Computed values

β-AlIn0.5Ga0.5O3–β-Ga2O3 heterointerface, strained to β-AlIn0.5Ga0.5O3 (001)
functional: a dielectric-dependent hybrid+SOC
conduction-band edge of β-Ga2O3 above that of β-AlIn0.5Ga0.5O3: -0.215 eV
theoretical band gap Eg of β-AlIn0.5Ga0.5O3: 5.130 eV
theoretical band gap Eg of β-Ga2O3: 4.893 eV

β-Al0.5In0.5GaO3/β-AlIn0.5Ga0.5O3 on β-AlIn0.5Ga0.5O3(−201)
functional: a dielectric-dependent hybrid+SOC
conduction-band edge of β-AlIn0.5Ga0.5O3 above that of β-Al0.5In0.5GaO3: 0.193 eV
theoretical band gap Eg of β-Al0.5In0.5GaO3: 4.76 eV
theoretical band gap Eg of β-AlIn0.5Ga0.5O3: 5.14 eV